Simulation summary

1. (010)-oriented Sc2InN3 surface (C2/c), 14.4 Å thick film: r2SCAN+rVV10 (remark: doubtful: it includes the strain energy of another functional's geometry) surface energy 2.5 J/m2